DFT results

formula; symmetry; method; remark; formation energy from the elements [eV/atom]
Ta3Ir2NiZnAl2; Amm2; DFT (r2SCAN); -; -0.56
CsTl₂WCl₈; P2/m, No. 10; r2SCAN+U+rVV10; -; -1.23
Sr₂Pt₂Sn; Immm, No. 71; SCAN; doubtful: it includes the strain energy of another functional's geometry; -1.00
Na₂CaMoF₈; Pmmm, No. 47; r2SCAN+U; -; -3.23